Calculated properties

## VSb2Se4 (space group P-1), Mo substituting for V (site 1 of 2), 1 in 4
vdW-DF-C09 results
density of states N(E) averaged over approximately E$_F$ ± 0.4 eV: 0.550 states/eV per atom
spin polarization near the Fermi level: 42.91 %
total magnetization of the cell: 10.53 Bohr magnetons
maximum spin magnetic moment on a single atom: 2.597 Bohr magnetons

## Ti$_4$Si$_2$CN (space group P$\bar{3}$m1), neutral V$_\text{N}$, 32-atom cell
r²SCAN+D3(BJ) results
density of states N(E) averaged over approximately E$_F$ ± 0.4 eV: 0.447 states/eV per atom

## TaMo$_2$ (space group I4/mmm), neutral Ta$_\text{Mo}$, 27-atom cell
DFT (PBEsol) results
density of states N(E) averaged over approximately E$_F$ ± 0.4 eV: 0.493 states/eV per atom

## Ru2CuAl3 (space group P4/nmm), neutral Al vacancy (8-fold site), 24-atom cell
DFT (PBEsol) results
density of states N(E) averaged over approximately E$_F$ ± 0.4 eV: 0.390 states/eV per atom

## hafnium tritelluride (space group P2$_1$/m)
optB88-vdW results
density of states N(E) averaged over approximately E$_F$ ± 0.4 eV: 0.310 states/eV per atom

## YGe3 (space group Cmcm)
MS2 results
density of states N(E) averaged over approximately E$_F$ ± 0.4 eV: 0.321 states/eV per atom

## ZrTi$_3$Te$_8$ (space group R$\bar{3}$m), -1.5% uniaxial strain along [1-100], other dimensions held
rVV10 results
density of states N(E) averaged over approximately E$_F$ ± 0.4 eV: 0.517 states/eV per atom
energy difference ΔE with respect to the unstrained lattice: 1.248 meV/atom
stress along the uniaxial loading direction (positive for tension): -1.062 GPa

## SrAuZn$_2$Sn (space group I4mm), Ge$_\text{Sn}$, 20% Ge
r2SCAN meta-GGA results
density of states N(E) averaged over approximately E$_F$ ± 0.4 eV: 0.324 states/eV per atom

## Ta$_3$Nb$_4$N$_7$ (space group Amm2), Hf$_\text{Nb}$ (site 4 of 4), 25% Hf
optB88-vdW results
density of states N(E) averaged over approximately E$_F$ ± 0.4 eV: 0.257 states/eV per atom

## Ba$_8$SrPt$_4$ (space group P$\bar{1}$)
optPBE-vdW results
density of states N(E) averaged over approximately E$_F$ ± 0.4 eV: 0.689 states/eV per atom

## manganese ditelluride (space group Fd$\bar{3}$m)
rev-vdW-DF2 results
density of states N(E) averaged over approximately E$_F$ ± 0.4 eV: 0.637 states/eV per atom
maximum spin magnetic moment on a single atom: 2.968 Bohr magnetons
energy per atom referenced to the R$\bar{3}$m structure: 1.95 meV/atom
experimental value: MnTe2 (cubic, Pa-3): ordered moment = 5 μB (for Mn, 4.2 K)

## Lu4SeS3 (space group Pm-3m)
SOGGA results
density of states N(E) averaged over approximately E$_F$ ± 0.4 eV: 0.385 states/eV per atom
G$_{VRH}$: 43.94 GPa
E$_{Hill}$: 116.4 GPa
enthalpy of mixing ΔH$_{mix}$ from the Fm$\bar{3}$m end members LuS and LuSe: 23.10 meV/atom
Poisson's ratio (Voigt–Reuss–Hill average): 0.325
polycrystalline longitudinal elastic wave velocity v$_l$: 4.233 km s⁻¹

## CaIrNiP$_2$ (space group I$\bar{4}$m2), As$_\text{P}$, 1 in 10
r²SCAN+rVV10+SOC results
density of states N(E) averaged over approximately E$_F$ ± 0.4 eV: 0.504 states/eV per atom

## W$_5$RuN$_6$ (space group P$\bar{6}$m2)
HSE06 hybrid DFT results
density of states N(E) averaged over approximately E$_F$ ± 0.4 eV: 0.384 states/eV per atom

## Mg$_2$CdS$_2$Te (space group Cm)
optB88-vdW results
density of states N(E) averaged over approximately E$_F$ ± 0.4 eV: 0.101 states/eV per atom

## In$_8$P$_7$As (space group Pmmm), neutral V$_\text{In}$ (site 3 of 4), 32-atom cell
OFR2 results
density of states N(E) averaged over approximately E$_F$ ± 0.4 eV: 0.522 states/eV per atom

## ZrFeCo$_4$ (space group F$\bar{4}$3m)
r2SCAN meta-GGA results
remark: doubtful: the average over energy may be far from the value at the Fermi level itself, and can even change the other way
density of states N(E) averaged over approximately E$_F$ ± 0.4 eV: 0.920 states/eV per atom
spin polarization near the Fermi level: -56.79 %

## Zr$_2$Cu$_3$Ga (space group Fmmm)
r2SCAN meta-GGA results
remark: doubtful
density of states N(E) averaged over approximately E$_F$ ± 0.4 eV: 0.668 states/eV per atom

## Mn$_4$CN (space group Fdd2)
PBEsol+SOC results
density of states N(E) averaged over approximately E$_F$ ± 0.4 eV: 0.815 states/eV per atom
maximum spin magnetic moment on a single atom: 2.220 Bohr magnetons
largest orbital moment magnitude on any atom: 0.025 Bohr magnetons

## Co$_2$RhNi$_3$Cd$_6$ (space group Immm), on the lattice of Co2RhNi3Zn6
DFT-LDA results
density of states N(E) averaged over approximately E$_F$ ± 0.4 eV: 0.626 states/eV per atom

## Lu2CoGa8 (space group P4/mmm)
DFT-LDA results
density of states N(E) averaged over approximately E$_F$ ± 0.4 eV: 0.339 states/eV per atom

## W2O2ClF5 (space group C2/m)
HSE06 hybrid DFT results
density of states N(E) averaged over approximately E$_F$ ± 0.4 eV: 0.373 states/eV per atom

## AgGe$_2$Te$_3$ (space group C2/m), C2/m order
HSE06 hybrid DFT results
density of states N(E) averaged over approximately E$_F$ ± 0.4 eV: 0.344 states/eV per atom

## monoclinic Gd₂AgPtAl₈Ge₄ (space group C2/m, monoclinic)
HSE06 hybrid DFT results
density of states N(E) averaged over approximately E$_F$ ± 0.4 eV: 0.168 states/eV per atom
spin polarization near the Fermi level: 9.75 %
maximum spin magnetic moment on a single atom: 7.119 Bohr magnetons